First-principles data

VTe$_2$ (R3m) by r2SCAN+rVV10 -> bandgap calculated with spin–orbit coupling (SOC) 0.00 eV
Mg$_3$ZrPt$_4$ (Pmma) by DFT (r2SCAN) -> bandgap calculated with spin–orbit coupling (SOC) 0.00 eV
KWTeO$_6$ (P-31c) by hybrid DFT (HSE06) -> bandgap calculated with spin–orbit coupling (SOC) 0.00 eV
Rh$_6$Ir$_2$Pt (C2/m) by DFT (r2SCAN) -> bandgap calculated with spin–orbit coupling (SOC) 0.00 eV
Mo$_x$W$_{1-x}$S$_2$ (x = 0.744) (R3m), random substitutional alloy by hybrid DFT (HSE06) -> bandgap calculated with spin–orbit coupling (SOC) 1.45 eV, smallest vertical energy gap at the Brillouin-zone points calculated 2.16 eV, theoretical band gap bowing parameter 0.08 eV
cubic double perovskite Ba$_2$CaOsO$_6$ by DFT (r2SCAN) -> bandgap calculated with spin–orbit coupling (SOC) 0.00 eV
Ag$_2$Te$_3$Se$_4$ (C2/c) by r2SCAN+rVV10 -> bandgap calculated with spin–orbit coupling (SOC) 0.00 eV
Y$_2$Pt$_4$Al$_3$Sn (P-4m2) by DFT (r2SCAN) -> bandgap calculated with spin–orbit coupling (SOC) 0.00 eV